DFT results

Experimentally, AlPO4 (phase not stated) at ambient pressure has a density of 2.59 g/cm³ (298 K, hexagonal). Calculations on AlPO4 (I-4) (at 8 GPa) with GGA-PBEsol yield a cell parameter a of 4.287 Å, a density ρ of 2.905 g/cm³, a mean nearest-neighbour (NN) spacing of 1.568 Å, a min. O–1NN distance of 1.534 Å, a distance from O to its farthest first-shell neighbor of 1.534 Å and a volume change of -26.33 %.